According to r2SCAN+rVV10 with HSE06 band edges, a CrN(100)/Ba3In2O6(001) stack has a valence offset (film less substrate) of 1.20 eV and a conduction offset (film less substrate) of 0.70 eV. According to DFT (r2SCAN), La8Ga2Al in #12 has an interband ε2 (3 eV) of 9.3 and an interband ε2 (5 eV) of 4.9. According to r2SCAN with HSE06 band edges, S on B's site in CaB4S7 in Pmn21 (site 4b at 0.12 0.67 0.37, in the growth that favours it most) (remark: further charges may be stable) has a formation energy with Fermi level in mid gap of 3.07 eV. According to DFT (r2SCAN), YSbF8 in #11 (for T = 300 K) has a lattice thermal conductivity of 1.4 W/(m K), an isotopically pure lattice thermal conductivity of 1.4 W/(m K), a lattice thermal conductivity in 100 nm grains of 1.3 W/(m K), a lattice thermal diffusivity of 0.58 mm²/s, an isochoric heat capacity of 2.51 MJ/(m³ K) and a heat capacity weighted anharmonic linewidth percent of frequency of 3.8. According to r2SCAN with HSE06 band edges, a nitrogen substitutional on oxygen (NO) in KNb3O8 in #63 (Wyckoff position 4c at (0, 0.28, 0.25)) has an emission width at 300 K (electron capture at charge 0) of 0.62 eV. According to DFT (r2SCAN), Ba3Ti2VN6 in #129 has a largest atomic moment of 0.63 μB, a magnetisation of 0.00 T, a size of the spin polarisation at Fermi level of 0.00 % and a lead of parallel spins over the best other order of -18 meV per magnetic atom. According to DFT-LDA, In4NAs3 in #156 (at p = 3 GPa) has a density of states within about 0.2 eV of the Fermi level of 0.101 states/eV per atom. At the r2SCAN+rVV10 shifted to the HSE06 gap level, Bi3AlS6 in #36 shows a refractive index at 589 nm (along a) of 3.77, a refractive index at 589 nm (along b) of 3.69 and a refractive index at 589 nm (along c) of 3.75. At the DFT (r2SCAN) level, La2ScZrP4 in #10 shows a volume of 22.8 Å³/atom. At the r2SCAN+rVV10 level, WSe2 on BiTeI (remark: unreliable, as it has next to no gap) shows a binding energy of 13.36 meV/Å² and a spacing of 3.627 Å. At the DFT (r2SCAN) level, Ca2CrN3 in #2 (for T = 300 K) shows a median free path (heat carriers) of 24 nm, a median speed (heat carriers) of 3.8 km/s and a median lifetime (heat carriers) of 5.4 ps. At the DFT (r2SCAN) level, Mg4Ir in #87 shows a reflectance (450 nm) of 50 %, a reflectance (550 nm) of 57 %, a reflectance (633 nm) of 54 % and a reflectance (650 nm) of 54 %.